Zn<sub>2</sub>SnGeP<sub>4</sub> in I-4, No. 82
functional: HSE06 + SOC
undoped conductivity over relaxation time (a, 900 K): 0.00011 ×10¹⁸ per Ω m s
undoped conductivity over relaxation time (c, 900 K): 0.00010 ×10¹⁸ per Ω m s

Ca<sub>5</sub>MgS<sub>6</sub> in C2/m, No. 12
functional: HSE
computed least direct gap: 4.20 eV
computed band gap with spin-orbit coupling: 3.51 eV

Se<sub>2</sub>S in C2, No. 5
functional: r²SCAN
powder d: 80.7 pm/V
largest d with pump and harmonic polarised alike: 133 pm/V
Miller ratio: 0.218 pm/V

barium pentafluoroaluminate in P2<sub>1</sub>/c, No. 14, H interstitial defect
functional: HSE
transition level above valence band (+1/-1): 6.57 eV
transition level below conduction band (+1/-1): 3.11 eV

CsNaMg<sub>2</sub>Bi<sub>2</sub> in P4mm, No. 99
functional: r²SCAN
mean lattice thermal conductivity at 300 K: 1.699 W/(m K)
lattice thermal conductivity across the c axis at 300 K: 2.338 W/(m K)
lattice thermal conductivity along the c axis at 300 K: 0.420 W/(m K)
mean lattice thermal conductivity at 300 K with a single isotope of each element: 1.709 W/(m K)

K<sub>2</sub>TeF<sub>6</sub> in P31c, No. 159
functional: r²SCAN
energy above hull: 0.0 meV/atom
cohesive energy: 3.69 eV/atom
density: 3.61 g/cm³
formation energy with spin-orbit coupling: -2.654 eV/atom

MnFePtGa in F-43m, No. 216
functional: r²SCAN
remark: doubtful
elastic constant C11: 10.96 GPa
elastic constant C12: 190.9 GPa
elastic constant C44: 38.37 GPa

K2NiF4-type calcium orthogermanate, O vacancy, 4e site (0, 0, 0.16)
functional: HSE
remark: further charges may be stable
transition level above valence band (+2/0): 3.15 eV
transition level below conduction band (+2/0): 1.93 eV

Ba<sub>3</sub>SrNb<sub>2</sub>O<sub>9</sub> in P6<sub>3</sub>/mmc, No. 194, ε<sub>biax</sub> = +3% in the (0001) plane
functional: r²SCAN
computed smallest direct gap: 3.718 eV

Sc<sub>3</sub>Zn<sub>3</sub>Ga in Imm2, No. 44
functional: r²SCAN
states at the Fermi level per eV per atom of its element (Sc 3d): 1.01
states at the Fermi level per eV per atom of its element (Zn 3d): 0.015
states at the Fermi level per eV per atom of its element (Ga 4s): 0.012
states at the Fermi level per eV per atom of its element (Ga 4p): 0.26

LuIr<sub>3</sub>B<sub>2</sub> in P6/mmm, No. 191
functional: r²SCAN + SOC
remark: The undoped crystal's own electrons and holes change the coefficient by 10 μV/K or more up to 10²¹ per cm³ at 300 K, up to 10²¹ at 600 K and up to 10²¹ at 900 K, and the second set's often at heavier doping and lower temperature too. Those values, of which some even have their sign reversed, hang on the overlap, and on giving electrons and holes the same relaxation time. r2SCAN can close a real gap
undoped Seebeck coefficient (a, 300 K): -5 μV/K
undoped Seebeck coefficient (a, 600 K): -12 μV/K
undoped Seebeck coefficient (a, 900 K): -20 μV/K
undoped Seebeck coefficient (c, 300 K): -14 μV/K
undoped Seebeck coefficient (c, 600 K): -27 μV/K
undoped Seebeck coefficient (c, 900 K): -34 μV/K

Fe<sub>2</sub>(C<sub>2</sub>O<sub>4</sub>)(HPO<sub>4</sub>)<sub>2</sub>·2H<sub>2</sub>O in P-1, No. 2
functional: HSE
computed band gap: 4.13 eV

La<sub>3</sub>Ag<sub>2</sub>Au<sub>4</sub> in C2/m, No. 12
functional: r²SCAN
unscreened plasma energy of free electrons: 4.25 eV
least unscreened plasma energy over polarisations: 3.66 eV
lowest plasmon: 11.13 eV
plasmonic quality −ε1/ε2 at 633 nm: 0.95
sunlight absorbed by an opaque piece: 36 %
daylight through a 10 nm film: 43 %

orthorhombic FeP<sub>2</sub> (001)/hexagonal AgCoO<sub>2</sub> (0001) heterojunction
functional: r²SCAN+rVV10 with HSE06 band edges
valence offset (film less substrate): 0.45 eV
conduction offset (film less substrate): -0.73 eV

LaAgCd in P-6m2, No. 187
functional: r²SCAN
interband ε2 (3 eV): 7.8
interband ε2 (5 eV): 4.8

C<sub>10</sub>H<sub>14</sub>GeN<sub>6</sub>O<sub>4</sub> in C2/c, No. 15
functional: r²SCAN+rVV10 shifted to the HSE06 gap
refractive index at 589 nm (along b): 1.66
refractive index at 589 nm (along c): 1.73
refractive index at 589 nm (along a): 1.94